Simulation summary

Task: estimate the a learned potential, harmonic, at constant volume, without any electrons' part, on a structure that the potential relaxed and DFT didn't result for wolframite-type MoMnO4.
Answer: MLIP harmonic CV(298 K) 111.6 J/(mol K)
Measurements on MoMnO4 (C2/m) find a heat capacity of 124.1 J/(mol K) (298 K).